First-principles data

- Sc5Mg2Rh2Ag (No. 127): r2SCAN imaginary part of the interband dielectric function at 3 eV 10, imaginary part of the interband dielectric function at 5 eV 8.5
- Y3PtAgAuIn3 (No. 174): r2SCAN imaginary part of the interband dielectric function at 3 eV 17, imaginary part of the interband dielectric function at 5 eV 6.1
- Mg3AuN (No. 221): r2SCAN imaginary part of the interband dielectric function at 3 eV 5.6, imaginary part of the interband dielectric function at 5 eV 5.7
- Sr2NiRhGa4 (No. 38): r2SCAN imaginary part of the interband dielectric function at 0.5 eV 79, imaginary part of the interband dielectric function at 0.75 eV 46, imaginary part of the interband dielectric function at 1 eV 32, imaginary part of the interband dielectric function at 1.25 eV 25, imaginary part of the interband dielectric function at 1.5 eV 18, imaginary part of the interband dielectric function at 2 eV 9.3
- Mg8Ag2Al (No. 44): r2SCAN imaginary part of the interband dielectric function at 3 eV 5.4, imaginary part of the interband dielectric function at 5 eV 1.1
- Sr4Ga2Si5 (No. 10): r2SCAN imaginary part of the interband dielectric function at 3 eV 9.0, imaginary part of the interband dielectric function at 5 eV 7.5
- Ca2CuAu4Ga3 (No. 115): r2SCAN imaginary part of the interband dielectric function at 0.5 eV 67, imaginary part of the interband dielectric function at 0.75 eV 38, imaginary part of the interband dielectric function at 1 eV 30, imaginary part of the interband dielectric function at 1.25 eV 26, imaginary part of the interband dielectric function at 1.5 eV 23, imaginary part of the interband dielectric function at 2 eV 13
- Pd5Ga6 (No. 71): r2SCAN imaginary part of the interband dielectric function at 3 eV 10, imaginary part of the interband dielectric function at 5 eV 7.4
- Mg3Ag13 (No. 99): r2SCAN imaginary part of the interband dielectric function at 0.5 eV 151, imaginary part of the interband dielectric function at 0.75 eV 40, imaginary part of the interband dielectric function at 1 eV 13, imaginary part of the interband dielectric function at 1.25 eV 6.0, imaginary part of the interband dielectric function at 1.5 eV 3.2, imaginary part of the interband dielectric function at 2 eV 1.3
- TiTaCAs (No. 187): r2SCAN imaginary part of the interband dielectric function at 3 eV 14, imaginary part of the interband dielectric function at 5 eV 10
- Y8SiAs4S3 (R-3m): r2SCAN imaginary part of the interband dielectric function at 3 eV 8.3, imaginary part of the interband dielectric function at 5 eV 8.2
- SrMg3Ir (No. 129): r2SCAN imaginary part of the interband dielectric function at 3 eV 12, imaginary part of the interband dielectric function at 5 eV 3.9
- Y2Sc2CBi2 (No. 139): r2SCAN imaginary part of the interband dielectric function at 0.5 eV 30, imaginary part of the interband dielectric function at 0.75 eV 22, imaginary part of the interband dielectric function at 1 eV 17, imaginary part of the interband dielectric function at 1.25 eV 13, imaginary part of the interband dielectric function at 1.5 eV 10, imaginary part of the interband dielectric function at 2 eV 8.4
- Fe4IrGa (P4/mmm): r2SCAN imaginary part of the interband dielectric function at 3 eV 16, imaginary part of the interband dielectric function at 5 eV 7.0
- Sc2ZrAu2 (No. 127): r2SCAN imaginary part of the interband dielectric function at 3 eV 9.3, imaginary part of the interband dielectric function at 5 eV 4.9
- YRhCu (No. 63): r2SCAN imaginary part of the interband dielectric function at 0.5 eV 33, imaginary part of the interband dielectric function at 0.75 eV 29, imaginary part of the interband dielectric function at 1 eV 27, imaginary part of the interband dielectric function at 1.25 eV 24, imaginary part of the interband dielectric function at 1.5 eV 21, imaginary part of the interband dielectric function at 2 eV 18